* monoclinic C2H4Ba2F2O6S2 (P21/c): r2SCAN and r2SCAN+rVV10 highest polar LO phonon frequency 3140 1/cm
* double perovskite Ba2NiO6W: PBEsol+U highest polar LO phonon frequency 706 1/cm
* orthorhombic hafnium oxide (HfO2) (Pbcn): DFT (r2SCAN) highest polar LO phonon frequency 753 1/cm
* monoclinic silver rhodium fluoride (AgRhF5) (C2/c): PBEsol+U highest polar LO phonon frequency 672 1/cm